Calculated properties

r2SCAN+U run on tetragonal NaNiGaF6 [No. 102] finished: cell volume per atom = 12 Å3/atom